DFT results

| compound | space group | case | theory | remark | result |
|---|---|---|---|---|---|
| β-GeSe2 | P21/c, monoclinic | neutral missing germanium atom, 4e (0.17, 0.15, 0.28), Ge-rich environment | r²SCAN+rVV10 | - | net magnetic moment change Δμ 0.0 μ_B |
| SrY2O4(001) on MgSb2O6(001) | - | - | r²SCAN+rVV10 with HSE06 band edges | - | VBM of SrY2O4 relative to MgSb2O6 0.31 eV; CBM of SrY2O4 relative to MgSb2O6 2.34 eV |
| HKNa2O2 | I4mm, tetragonal | missing hydrogen atom | r²SCAN with HSE06 band edges | further charges may be stable | PL band width W(300 K) for electron capture by the 0 state 0.61 eV |
| C8H6Cl3NO | Pc, monoclinic | - | r²SCAN+rVV10 | - | formation energy relative to the convex hull 240 meV per atom; atomisation energy per atom 4.82 eV/atom; density 1.81 g/cm^3 |
| CoGeTe | Pbca | Sb on Te's site | r²SCAN with HSE06 band edges | - | (0/-1) defect level above the top of the valence band 0.01 eV; (0/-1) defect level below the bottom of the conduction band 0.79 eV |
| Au5GeSb4 | I4/mmm, tetragonal | - | r2SCAN meta-GGA | - | imaginary part of the interband dielectric function at 0.5 eV 73; imaginary part of the interband dielectric function at 0.75 eV 34; imaginary part of the interband dielectric function at 1 eV 28; imaginary part of the interband dielectric function at 1.25 eV 24; imaginary part of the interband dielectric function at 1.5 eV 22; imaginary part of the interband dielectric function at 2 eV 19 |
| CuInSn | F-43m, cubic | +2% axial strain in the [100] direction | DFT (PBEsol) | - | volume 21.1 Å³ per atom |
| C4H4ClCuN2S | P-1, triclinic | - | r²SCAN+rVV10 | - | formation energy relative to the convex hull 239 meV per atom; atomisation energy per atom 4.62 eV/atom; density 2.30 g/cm^3 |
| Cu2HgS3SnTe | Cm, monoclinic | - | r2SCAN meta-GGA | - | EF-referenced center of mass of the occupied S 3p partial DOS -4.06 eV |
| Sm3Tb5N8 | R-3m | - | r²SCAN shifted to the HSE06 gap | - | long-wavelength limit of the optical refractive index n∞ 3.35; high-frequency relative permittivity 11.2; RI at 589 nm 2.81; birefringence Δn at long wavelengths 0.006; birefringence at 589 nm 0.006; direct absorption onset at α = 1 μm⁻¹ 0.91 eV |
| AgAlTi2 | P4/mmm, tetragonal | - | r2SCAN meta-GGA | - | volume 16.4 Å³ per atom |
| Ga2Al4N3P3 | P3m1 | - | PET-MAD-S 1.6 (machine-learned potential) | - | G_Hill 65.90 GPa; Young's modulus (Voigt–Reuss–Hill average) 167.5 GPa; C11 203.1 GPa; C12 63.67 GPa; C13 82.48 GPa; C33 242.5 GPa |